First-principles data

Ti-V-Ni compound Ti$_5$VNi$_4$ (space group Pmma) by r2SCAN => mean atomic volume 14 A^3/atom
Mg$_2$InRu$_3$Ir$_3$Sn$_3$ (space group Imm2) by r2SCAN+SOC => mean atomic volume 16 A^3/atom
Ac2FeNpO8 (space group P-1) by r2SCAN+U => mean atomic volume 15 A^3/atom
Y$_8$SiTe$_3$Se$_3$ (space group R-3m) by r2SCAN+rVV10 => mean atomic volume 28 A^3/atom
GdCo2B2C (space group I4/mmm) by r2SCAN => mean atomic volume 11 A^3/atom
Zr-Fe-Al compound Zr$_2$Fe$_2$Al (space group Immm) by r2SCAN => mean atomic volume 17 A^3/atom
Ba-Cu-Au compound Ba$_2$CuAu (space group P6$_3$/mmc) by CHGNet 0.3.0 (machine-learned potential) => mean atomic volume 38 A^3/atom
Er2TiS5 (space group C2/c) by r2SCAN+rVV10 => mean atomic volume 20 A^3/atom